{"formula": "Ca1 Cl8 Co2 K1", "sg": "P-1", "xc": "r2SCAN+U+rVV10", "conduction-band effective mass at 18° from [01−1] [mₑ]": 8.3, "conduction-band effective mass at 18° from [111] [mₑ]": 13, "electron effective mass me* at 15° from a [mₑ]": 23}
{"formula": "Cl6 Cr1 Pb1 Rb1", "sg": "P312", "xc": "r2SCAN+U+rVV10", "main component Vzz of the EFG tensor at Cr [×10²¹ V/m²]": 0.011, "EFG asymmetry (Cr)": 0.09, "Cr NQCC (absolute value) [MHz]": 0.038, "Cr NQR frequency ν_NQR (highest line) [MHz]": 0.019, "main component Vzz of the EFG tensor at Cl [×10²¹ V/m²]": 10.4, "EFG asymmetry (Cl)": 0.73}